CaGeN2 (#33) by r2SCAN => r2SCAN gap without the coupling 3.51 eV
CsAu2As (Cmcm) by r2SCAN => r2SCAN gap without the coupling 1.04 eV
C16H30N2O4 (#5) by r2SCAN => r2SCAN gap without the coupling 5.68 eV
InAg5F8 (#82) by r2SCAN => r2SCAN gap without the coupling 0.56 eV
Te (#166) by r2SCAN => r2SCAN gap without the coupling 0.34 eV; vs experiment: Te (helical chains): band gap = 0.33 eV
BaO6H4 (#1) by r2SCAN => r2SCAN gap without the coupling 3.60 eV
CeLiNaSe3 (#11) by r2SCAN => r2SCAN gap without the coupling 0.94 eV
CaAgRb2Cl5 (#36) by r2SCAN => r2SCAN gap without the coupling 3.65 eV
V2Ca2BaO8 (#166) by r2SCAN => r2SCAN gap without the coupling 3.94 eV
PtRbCsF6 (#163) by r2SCAN => r2SCAN gap without the coupling 3.39 eV
AsI (C2/m) by r2SCAN => r2SCAN gap without the coupling 1.00 eV
C12H8O2N4 (#12) by r2SCAN => r2SCAN gap without the coupling 1.30 eV
BiLuSr2O6 (#14) by r2SCAN => r2SCAN gap without the coupling 2.47 eV
CaLiBO3 (#61) by r2SCAN => r2SCAN gap without the coupling 5.96 eV
C10H12Cl2N2 (#14) by r2SCAN => r2SCAN gap without the coupling 2.95 eV
VTaCu6Te8 (#115) by r2SCAN => r2SCAN gap without the coupling 0.83 eV